Calculated properties

Q: What does r2SCAN+rVV10 give for ordered Ge0.8Si0.2 [I41/a, no. 88]?
A: The lowest optical phonon frequency at Γ is 104 cm⁻¹ and the frequency of the highest optical mode at the Γ point (LO–TO splitting included) is 399 cm⁻¹.